monoclinic Gd1 In7 Se19 Te1 [P21] by r2SCAN+rVV10 -> conventional cell volume 1628 Å³, number of atoms in the cell 56
hexagonal Co1 Ge1 Ni3 Si1 [P-6m2] by rSCAN -> volume of the conventional unit cell (6 atoms) 66.24 Å³
demicheleite-(Cl) (BiSCl) [Pnma] by RPBE (remark: it relaxed far from the starting structure) -> cell volume 457.7 Å³, number of formula units Z 4
GeSiCSn [P3m1] by PBE -> cell volume V (8 atoms) 147.4 Å³
tetragonal K1 Mn1 Te2 [I-4m2] by r2SCANh -> volume of the conventional unit cell 272.6 Å³, number of formula units Z 2
Ti2Nb2VN5 [I4mm] by RPBE -> conventional cell volume 203.9 Å³, number of atoms in the cell 20
tetragonal Ga2 Hf1 W5 [P-4m2] by PET-OMat-S (machine-learned potential) -> unit cell volume 130.1 Å³, number of atoms in the cell 8
tetragonal Fe1 Ni4 Pd1 Sb1 [P4/mmm] by PBEsol -> unit cell volume (Z = 1) 93.40 Å³